DFT results

According to PET-OMat-S (machine-learned potential), ZrTaNb (P3m1) has a unit cell volume of 58.99 Å³ and a number of formula units Z of 1.
At the HSE06 level, Cs2NaLaH6 (Fm-3m) shows a unit cell volume of 873.6 Å³ and a number of formula units Z of 4.